Calculated properties

Task: estimate the PBEsol result for InAl2N2As (I-4m2).
Answer: formation enthalpy -0.4 eV per atom

Q: What does PBEsol give for PdHg2 (Fm-3m)?
A: The ρ_calc is 13.11 g/cm^3 and the electronic DOS g(EF) is 0.34 per eV per atom.

Q: What does GLLB-SC give for rocksalt BaS (No. 225) ((111) biaxial strain, ε = +0.75%)?
A: The orientationally averaged effective hole mass (harmonic average) is 0.700 m_0.

Q: What does r²SCAN give for Sr₂FeRhO₆ (No. 123)?
A: The formation enthalpy is -2.0 eV per atom.

Q: What does r²SCAN+rVV10 give for GdOsC₂ (No. 38)?
A: The ρ_calc is 11.05 g/cm^3, the decomposition energy ΔEd (compound minus competing phases) is 178 meV per atom, the E_coh is 7.20 eV per atom and the electronic DOS g(EF) is 0.46 per eV per atom.

Task: estimate the PBEsol result for zincblende AlP.
Answer: calculated electronic band gap 1.5 eV
In experiments on it, the band gap is 2.43 eV (zincblende, 300 K, indirect).

Task: estimate the r²SCAN result for Ba₅In₂Ga₃Bi (No. 187).
Answer: formation enthalpy -0.7 eV per atom

Q: What does r²SCAN give for Na₂Ag₄SeS₂ (No. 156)?
A: The formation enthalpy is -0.5 eV per atom.

Task: estimate the r²SCAN result for LuSc3S6 (C2/m).
Answer: ρ_calc 3.81 g/cm^3, decomposition energy ΔEd (compound minus competing phases) 13 meV per atom and E_coh 5.63 eV per atom

Task: estimate the HSE06 result for K₂TlCl₃ (No. 123).
Answer: calculated electronic band gap 4.6 eV

Task: estimate the linear response in PBEsol result for rocksalt YSe (No. 225).
Answer: λ 0.75

Q: What does PBE give for the (100) surface of FeYAsS (P4/nmm) (6.7 Å film) (remark: doubtful)?
A: The density of states N(E) averaged over approximately EF ± 0.2 eV is 0.392 states/eV per atom and the spin polarization P close to the Fermi level is 0.22 %.